First-principles data

| Crystal | Space group | Theory | Result |
|---|---|---|---|
| Nb4PdAg | Cmmm | LDA | volume of the unit cell (Z = 2) 196.6 Å³ |
| RbSrMg4 | F-43m | PBEsol | volume of the unit cell 782.2 Å³; number of atoms in the cell 24; volume per atom 32.59 Å³ |
| AlGaLa2O6 | R-3, no. 148 | HSE06 | volume of the unit cell (hexagonal axes) 338.7 Å³; number of formula units Z 3; volume per atom 11.29 Å³ |
| HfNbO4 | I-4m2, no. 119 | SevenNet-0 (machine-learned potential) | volume of the unit cell 165.5 Å³; number of formula units Z 2; volume per atom 13.79 Å³ |
| NbTi5 | P-62m, no. 189 | PET-OMAD-S (machine-learned potential) | volume of the unit cell (Z = 1) 101.4 Å³ |
| Na7BiSn2O10 | C2 | r2SCAN+rVV10 | volume of the unit cell (Z = 2) 489.6 Å³; volume per atom 12.24 Å³ |
| Pb2SnTe5Zn2 | R3m, no. 160 | PBEsol | volume of the unit cell (hexagonal axes, Z = 3) 848.9 Å³ |
| KAg2TaS4 | I-42m | PBE | volume of the unit cell 418.7 Å³; number of atoms in the cell 16; volume per atom 26.17 Å³ |
| CaCl9Cs3Mg2 | P-3m1, no. 164 | r2SCAN+rVV10 | volume of the unit cell 408.0 Å³; number of formula units Z 1 |
| tungsten(III) fluoride | Pm-3m, no. 221 | HSE06+D3 | volume of the unit cell 67.92 Å³; number of formula units Z 1 |
| Ni2P2S3Se3 | R3, no. 146 | optB88-vdW | volume of the unit cell (hexagonal axes) 615.0 Å³; number of formula units Z 3 |
| O6Sc3Y | R3, no. 146 | PET-OMat-S (machine-learned potential) | volume of the unit cell (hexagonal axes, Z = 3) 377.3 Å³ |
| AuInTi | P6_3/mmc, no. 194 | LDA | volume of the unit cell 105.4 Å³; number of formula units Z 2 |
| GeLaPtSi | Cmcm, no. 63 | optB88-vdW | volume of the unit cell (16 atoms) 336.2 Å³ |
| CaHfSb2 | R3m | AM05 | volume of the unit cell (hexagonal axes) 329.8 Å³; number of formula units Z 3; volume per atom 27.49 Å³ |
| bismuth(III) iodide | Cmcm, no. 63 | PBE | volume of the unit cell 838.4 Å³; number of formula units Z 4 |
| Na3TbTl4 | R32, no. 155 | r2SCAN | volume of the unit cell (hexagonal axes) 629.3 Å³; number of atoms in the cell 24 |
| PdSi2Ti | P2_1/m, no. 11 | PBE | volume of the unit cell 121.8 Å³; number of atoms in the cell 8; volume per atom 15.22 Å³ |
| Sc3Sn | Pm-3m, no. 221 | HSE06 | volume of the unit cell 92.44 Å³; number of atoms in the cell 4 |
| MgS8Y4Zn | F-43m, no. 216 | PBEsol | volume of the unit cell 1315 Å³; number of formula units Z 4 |
| ordered Ga1.5Al0.5NP | Cm, no. 8 | PBEsol | volume of the unit cell (16 atoms) 247.9 Å³ |
| Co2KSe2 | I4/mmm, no. 139 | MACE-MPA-0 (machine-learned potential) | volume of the unit cell (Z = 2) 204.4 Å³ |
| Al2CoYZn | I4mm, no. 107 | HSE12s | volume of the unit cell (Z = 2) 173.6 Å³ |
| PbS4SnTl2 | P2_1, no. 4 | r2SCAN+rVV10 | volume of the unit cell 432.5 Å³; number of atoms in the cell 16; volume per atom 27.03 Å³ |
| yttrium monoaluminate | Pnma, no. 62 | HSE06 | volume of the unit cell (Z = 4) 202.6 Å³ |
| AuRbS | Pmma, no. 51 | r2SCAN | volume of the unit cell 183.3 Å³; number of atoms in the cell 6 |
| Al5CoRu4 | P4/mmm, no. 123 | MACE-MPA-0 (machine-learned potential) | volume of the unit cell (Z = 1) 132.5 Å³ |
| AsCaLi | P4/nmm, no. 129 | mBEEF | volume of the unit cell (6 atoms) 172.6 Å³ |
| β-Sb2Te3 | C2/m | PBE+D3 | volume of the unit cell (Z = 4) 673.5 Å³ |
| Nb17O16Tc8V6 | P4mm, no. 99 | r2SCAN | volume of the unit cell 606.8 Å³; number of atoms in the cell 47 |
| Mg2O3V | Imm2, no. 44 | r2SCAN | volume of the unit cell 342.7 Å³; number of atoms in the cell 36; volume per atom 9.520 Å³ |
| H4NiNBr3 | P63 | PET-OMat-S (machine-learned potential) | volume of the unit cell (Z = 2) 299.3 Å³ |